First-principles data

CdSiN2 (space group I-42d), -2.25% (001) biaxial strain, out-of-plane dimension fixed; GLLB-SC; calculated band gap: 3.3 eV
GaCo2Ge (space group P2_1); DFT-r2SCAN; calculated band gap: 0.0 eV
PuTl3S3 (space group P2_1/m); DFT-HSE06; calculated band gap: 1.1 eV
BaSrCaTcO6 (space group I-4); DFT-HSE06; calculated band gap: 0.0 eV
PrTeCl (space group P4/nmm); GW (G0W0@r2SCAN) (remark: 4f levels left out); calculated band gap: 1.6 eV
Al2Ga2P3Sb (space group R3m); DFT-HSE06; calculated band gap: 0.9 eV
Tl4Lu5B8 (space group R-3m); r2SCAN+rVV10; calculated band gap: 0.0 eV
GaGeTe3 (space group Cmc2_1); DFT-HSE06; calculated band gap: 0.0 eV
GaBaF5 (space group P2_12_12_1); DFT-HSE06; calculated band gap: 8.5 eV
C16H12CuN4O4 (space group C2/c); DFT-HSE06; calculated band gap: 3.5 eV
NiSnSe4 (space group Imma); DFT-HSE06; calculated band gap: 0.2 eV
Mg2HgCdS4 (space group I-42m); DFT-HSE06; calculated band gap: 2.6 eV
La4OsRhFe2Si8 (space group Cm), +1.5% biaxial strain in the (001) plane; DFT-HSE06; calculated band gap: 0.0 eV
LuNa3BrCl5 (space group P1); DFT-r2SCAN; calculated band gap: 5.7 eV
PtAg3Cu4 (space group Pmm2), +1.5% biaxial strain in the (010) plane, other dimensions held; DFT-PBEsol; calculated band gap: 0.0 eV
C14H12CoF2O6 (space group P2_1/c); r2SCAN+rVV10; calculated band gap: 1.7 eV
Ca3MgSr2Ba6 (space group Imm2), uniaxial strain ∥ [100]: +1.5%, transverse dimensions constant; HSE12; calculated band gap: 0.0 eV
RhIrBaO6 (space group P312), uniaxial strain ∥ [0001]: +1%, transverse dimensions constant; DFT-HSE06 (remark: doubtful); calculated band gap: 0.5 eV
Co2RuGeSi2 (space group P4mm); DFT-HSE06; calculated band gap: 0.0 eV
Fe3N (space group P6_322), +−+− spin arrangement; WC; calculated band gap: 0.0 eV
Ga2GeO5 (space group P-1); DFT-HSE06; calculated band gap: 4.7 eV
InAgTe2 (space group I-42d); DFT-r2SCAN; calculated band gap: 0.6 eV; vs measured: band gap 0.95 eV (chalcopyrite, thermal gap at 0 K)
UScBa3S6 (space group R-3c); DFT-HSE06; calculated band gap: 0.7 eV
AuGeSb (space group P3m1); DFT-PBEsol; calculated band gap: 0.0 eV
ZnS (space group P3m1); GW (G0W0@r2SCAN); calculated band gap: 3.4 eV; vs measured: ZnS (zinc blende, F-43m): band gap 3.68 eV (direct, bulk)
CdMgSi2As4 (space group I-4); DFT-r2SCAN; calculated band gap: 1.6 eV
Bi2SiO5 (space group Pnma); DFT-HSE06; calculated band gap: 3.8 eV
SrY2Se3 (space group P-3m1); DFT-HSE06; calculated band gap: 0.0 eV
C4H6FO6Tb (space group C2/m); DFT-HSE06 (remark: 4f levels left out); calculated band gap: 6.6 eV
Nb2N (space group I4_1/amd), at the lattice parameters of Mo2N; r2SCAN+rVV10; calculated band gap: 0.0 eV; vs measured: unstrained Nb2N (hexagonal, P63/mmc): band gap 0 eV (a metal, no gap)
C5RuSe5 (space group C2/c); M08-SO; calculated band gap: 3.9 eV
Al2AsS4 (space group P4/nnc); DFT-HSE06; calculated band gap: 3.0 eV